K2AgPdF6 in Fm-3m was studied in r2SCAN meta-GGA, where its wavelength of the dip in R(λ) equals 750 nm and its R at the reflectance dip equals 4 %.

Within DFT (PBEsol), Sr₁₂Co₅FeGa₆As₆O₁₈ in C222, #21 is found to have a ρ_calc of 6.06 g/cm³, an energy relative to competing phases of 8 meV per atom and a DOS at the Fermi level of 0.22 per eV per atom.

SrMgNiF6 in P-31c was studied in r2SCAN+U shifted to the HSE06 gap, where its direct absorption onset at α = 1 μm⁻¹ equals 6.69 eV, its theoretical energy difference ΔE (absorption onset minus band gap) equals 0.05 eV, its direct absorption onset at α = 10 μm⁻¹ equals 8.28 eV, its 589 nm absorption coefficient due to k-conserving transitions equals 0.00 per μm and its limiting efficiency of a 0.5-micrometre-thick solar cell based on the direct absorption spectrum equals 0.0 %.

Within r2SCAN meta-GGA, ZrNiCuSi₂ in I-4m2, #119 (+2.4% uniaxial deformation along [100], cell otherwise fixed) is found to have an average nearest-neighbor distance of 2.422 Å, a shortest bond length from Si to its first coordination sphere of 2.296 Å and a d_max from Si to its first coordination shell of 2.326 Å.

HfZrO4 in P-4m2 (+2.4% biaxial strain in the (001) plane) was studied in rev-vdW-DF2, where its theoretical direct band gap equals 3.929 eV.

Within r2SCAN+rVV10, CuIn₂Se₃I in Cm, #8 is found to have an occupied Se 4p band centre relative to the VBM of -3.35 eV, an occupation n_5p per I atom of 5.2 and an occupied I 5p band centre relative to the VBM of -2.92 eV.

Positive charge carriers (holes) in CdIn₄As₄S in R3m, #160 was studied in HSE06 + SOC, where its absolute Seebeck coefficient S(T = 900 K) at doping level N = 1e+18 cm⁻³ equals -104 μV/K, its absolute Seebeck coefficient S(T = 900 K) at doping level N = 1e+19 cm⁻³ equals 298 μV/K, its absolute Seebeck coefficient S(T = 900 K) at doping level N = 1e+20 cm⁻³ equals 181 μV/K and its absolute Seebeck coefficient S(T = 900 K) at doping level N = 1e+21 cm⁻³ equals 81 μV/K.

Within DFT-LDA, MoO₃-II is found to have a theoretical largest gap near EF of 1.956 eV and a theoretical highest occupied to lowest unoccupied eigenvalue gap of 1.956 eV. Measurements on MoO3 (Pnma) find an optical gap of 3.05 eV (direct edge, optical spectra).

Ni₃Ir₂Zn₂ in C2/m, #12 was studied in r2SCAN meta-GGA, where its magnitude of the Ir spin magnetic moment with spin-orbit coupling equals 0.34 μ_B and its net spin magnetisation including spin-orbit coupling equals 1.93 μB per formula unit.

Within r2SCAN meta-GGA, CaNi₄Ga₄ in P4₂/nmc, #137 is found to have an interband contribution to ε2 at 0.5 eV of 59, an interband contribution to ε2 at 0.75 eV of 39, an interband contribution to ε2 at 1 eV of 32, an interband contribution to ε2 at 1.25 eV of 25, an interband contribution to ε2 at 1.5 eV of 20 and an interband contribution to ε2 at 2 eV of 13.

In2AlP3 in I-4m2 was studied in HSE06 hybrid DFT, where its theoretical Eg (direct) equals 2.16 eV and its theoretical band-gap energy (incl. SOC) equals 2.12 eV.

Within r2SCAN, against HSE06's band edges, interstitial Ni in In4GeSe4 in Pa-3 is found to have a donor depth below Ec of 0.53 eV and a min(ET − EV, EC − ET) for the deepest defect level of 0.53 eV.

Sc₄GeTe₃ in I4/mmm, #139 was studied in r2SCAN meta-GGA, where its B0 equals 68 GPa.

Cd₂OS in I-42d, #122 was studied in r2SCAN + SOC (remark: The undoped crystal's own electrons and holes change the coefficient by 10 μV/K or more up to 10¹⁸ per cm³ at 600 K and up to 10¹⁹ at 900 K, and the second set's often at heavier doping and lower temperature too. Those values, of which some even have their sign reversed, hang on the gap, and on giving electrons and holes the same relaxation time. r2SCAN usually makes a gap too narrow. HSE06 gives these bands a gap of 1.33 eV), where its undoped Seebeck coefficient at 600 K equals -453 μV/K and its undoped Seebeck coefficient at 900 K equals -300 μV/K.

Within r2SCAN meta-GGA, CeZn3 in Pnma is found to have a single-crystal elastic constant C11 of 76.6 GPa, a single-crystal elastic constant C12 of 48.2 GPa, a single-crystal elastic constant C13 of 43.2 GPa, a single-crystal elastic constant C22 of 129 GPa, a single-crystal elastic constant C23 of 26.9 GPa and a single-crystal elastic constant C33 of 124 GPa.

Within DFT (PBEsol), a neutral Vac_Ta center (site 1 of 3) in Ta₃MoSi₂C₆ in P3m1, #156 (48-site supercell) is found to have a density of electronic states g(E) within roughly 0.4 eV on either side of the Fermi level of 0.402 states/eV per atom.

Sr₂Sn₃O₈ in C2/m, #12 was studied in AM05 (remark: doubtful: it includes the strain energy of another functional's geometry), where its formation enthalpy equals -2.1 eV per atom.

Within r2SCAN meta-GGA, La₄RuGe₃ in Pmm2, #25 is found to have a nearest-neighbour bond length d(La–Ru) of 2.39 Å, a nearest-neighbour spacing d(Ge–Ge) of 2.66 Å, a nearest-neighbour bond length d(Ru–Ge) of 2.76 Å and a nearest-neighbour bond length d(La–Ge) of 3.10 Å.

Within r2SCAN meta-GGA, Y2PtGa3 in Fmmm is found to have a CIE 1976 lightness of 76, a CIE 1976 a* coordinate of 1, a b* value of 8 and a C* of 8.

a-In₀.₆₅Hf₀.₂₄Zr₀.₁₁O₁.₆₇₅ was studied in r2SCAN+rVV10 (remark: a learned potential made the glass), where its average Hf Born effective charge Z* equals 4.88 e, its average In Born effective charge Z* equals 3.33 e, its average O Born effective charge Z* equals -2.32 e and its average Zr Born effective charge Z* equals 5.02 e.

Within r2SCAN+rVV10, Mg2Cd2Te3Se in C2 (remark: without LO-TO splitting) is found to have a highest phonon wavenumber at q = 0 (without LO–TO splitting) of 280 cm⁻¹.

Ca₂RhSnGe in C2/m, #12 was studied in r2SCAN meta-GGA, where its Drude plasma frequency equals 2.89 eV, its rms electron group velocity at EF equals 4.44 ×10⁵ m/s, its ρ0λ product equals 28.0 ×10⁻¹⁶ Ω m², its lowest plasma frequency ωp equals 1.75 eV, its largest principal plasma frequency equals 4.10 eV and its electrical resistivity times electron mean free path (ρ·λ) for transport along the best axis equals 14.8 ×10⁻¹⁶ Ω m².

HfTaZnGa in I-4m2, #119 was studied in DFT (PBEsol), where its formation enthalpy equals -0.2 eV per atom.

Within r2SCAN+rVV10, Re(0001) on a N-terminated Ta₂N(−12−11) substrate is found to have an interface separation energy of 4.17 J m⁻², a Wad (capped at 2γ_metal) of 4.17 J m⁻², an equilibrium wetting angle θeq of 72.6 degrees and a vertical distance across the interface of 1.36 Å.

Within r2SCAN meta-GGA, CuAsTe in P-3m1, #164 is found to have a formation enthalpy of 0.0 eV per atom.

Within r2SCAN meta-GGA, HfAuSi in C2/m, #12 is found to have a formation enthalpy of -0.6 eV per atom.

Within r2SCAN+rVV10 and r2SCAN, C₁₂H₂₄CaCl₂N₆O₇ in C2, #5 is found to have a centre wavenumber of the strongest Raman band of 3486 cm⁻¹, an area % of the strongest Raman peak of 6, a scattering efficiency of the strongest Raman-active phonon of 42 ×10⁻⁹ per cm per sr, a Raman efficiency summed over all modes of 650 ×10⁻⁹ per cm per sr and a mean ε∞ of 2.55.

MnCoIrSi in F-43m, #216 was studied in r2SCAN meta-GGA, where its centroid of the Mn-projected phonon DOS equals 260 cm⁻¹, its centroid of the Co-projected phonon DOS equals 202 cm⁻¹, its centroid of the Ir-projected phonon DOS equals 132 cm⁻¹ and its centroid of the Si-projected phonon DOS equals 290 cm⁻¹.

Within r2SCAN meta-GGA, β-Au₇Ga₂ is found to have a Fermi-level DOS including spin-orbit effects of 0.23 per eV per atom.

Within r2SCAN meta-GGA, K3Mg2CdH9 in P-3m1 is found to have a m*_DOS (electrons) of 0.32 mₑ, an electron effective density of states (Nc) at room temperature of 4.6e+18 cm⁻³, an E_CB2 − E_CB1 of 2.32 eV, an effective hole mass of 0.61 mₑ, an effective hole mass for density of states calculations of 1.5 mₑ and a Nv at room temperature of 4.7e+19 cm⁻³.

Within r2SCAN meta-GGA, Y₂Ir₂Ga in Immm, #71 is found to have a partial DOS of Y 4d states at EF per eV and Y atom of 0.48, a partial DOS of Ir 5d states at EF per eV and Ir atom of 0.35, a partial DOS of Ga 4s states at EF per eV and Ga atom of 0.047 and a partial DOS of Ga 4p states at EF per eV and Ga atom of 0.48.

Within r2SCAN+rVV10, La₆Bi₃Sb₂Te in C2/m, #12 is found to have a shear modulus μ of 32.1 GPa, a Young's modulus of elasticity of 80.9 GPa, a Poisson's ratio ν of 0.26, a ρ_calc of 7.16 g/cm³, a bulk modulus −V(∂P/∂V) of 56.2 GPa and a universal anisotropy index (5G_V/GR + KV/KR − 6) of 1.7.